Simulation summary

CoSc2GeSi (space group C2/m) | r²SCAN | K_0 116 GPa
TbGa3 (space group P63/mmc) | r²SCAN | color coordinate L* 85 | color coordinate a* -1 | CIELAB b* 0.00 | CIELAB chroma 1
TmLaO3 (space group Pnma), V_O center, multiplicity 4, Wyckoff letter c, fractional position 0.45, 0.25, 0.62 | r2SCAN with HSE06 band edges (remark: further charges may be stable; 4f levels left out) | (2+/+) CTL above the VBM 3.24 eV | (2+/+) CTL below the CBM 3.21 eV | (+/0) CTL above the VBM 4.30 eV | (+/0) CTL below the CBM 2.15 eV | (0/-) CTL above the VBM 5.55 eV | (0/-) CTL below the CBM 0.90 eV
LiZr2N3 (space group Immm) | r²SCAN | formation enthalpy -1.70 eV per atom
Rb2CeBr8 (space group C2/m) | r2SCAN+rVV10 | energy above hull (E_hull) 72 meV/atom | energy of cohesion 3.13 eV per atom | theoretical density 3.56 g/cm³
ZnO, nearest-neighbor F_O–Cl_O pair | r²SCAN | E_bind for Cl_O^{•} + F_O^{•} → (Cl_O–F_O)^{••} (> 0 is attractive) -0.43 eV
PdSnTe3 (space group R-3m) | r2SCAN+rVV10 | energy above the convex hull of competing phases 9 meV/atom | energy of cohesion 3.40 eV per atom
CoMn4V5 (space group P4/mmm) | r²SCAN | resistivity × MFP, worst axis 25.3 ×10⁻¹⁶ Ω m² | transport spin polarization -44 %
Sm3SbO7 (space group Cmcm) | r²SCAN | r.m.s. amplitude of vibration of samarium parallel to the a axis at 298 K 0.096 Å | u_rms(Sm) along b at 298 K 0.067 Å | Sm c-axis RMS displacement at 298 K 0.064 Å | r.m.s. amplitude of vibration of antimony parallel to the a axis at 298 K 0.054 Å | u_rms(Sb) along b at 298 K 0.051 Å | Sb c-axis RMS displacement at 298 K 0.049 Å
TiNa3P3O9N (space group P1) | r2SCAN+U | Ti 3d electron count per atom (filled states) 2.1 | mean energy of the filled titanium 3d states measured from the valence band edge -3.49 eV | P 3p electron count per atom (filled states) 1.2 | mean energy of the filled phosphorus 3p states measured from the valence band edge -7.64 eV | O 2p electron count per atom (filled states) 5.1 | mean energy of the filled oxygen 2p states measured from the valence band edge -5.11 eV
AlS (space group Pnnm) | r²SCAN | computed lowest direct band-gap energy E_dir 2.200 eV
B19 CdMg | r²SCAN | Cd 4d PDOS at E_F (states/eV/Cd atom) 0.005
C12H24N3O12Tb (space group R3) | r2SCAN+rVV10 | main component V_zz of the EFG tensor at N -7.56 ×10²¹ V/m² | (V_xx − V_yy)/V_zz at the N site 0.33 | modulus of the nitrogen nuclear quadrupole coupling e²Qq/h 3.74 MHz | highest pure quadrupole resonance frequency of nitrogen 3.11 MHz
Hf4Fe4Au2Rh2AlIn3 (space group Fmm2) | PET-OMat-S (machine-learned potential) | K_0 142 GPa
GaInK2Te4 (space group I-42m) | HSE | computed band gap 1.54 eV
Tc3Se4I (space group P21/c), I vacancy, in the growth that favours it most | r2SCAN+rVV10 with HSE06 band edges | formation energy with the Fermi level at midgap 1.26 eV